Computed values

* K2TlPaS4 (P2/m): r2SCAN+rVV10 electron band mass 9.90 m0
* Ba3SrTaNbS9 (P3m1): TASK electron band mass 0.48 m0
* tetragonal WTiNa2N4 (I-4): r2SCAN+SOC (remark: doubtful) electron band mass 0.87 m0
* tetragonal ordered Ba0.5Sr0.5Cu2V2O8 (I-42d): r²SCAN electron band mass 24.00 m0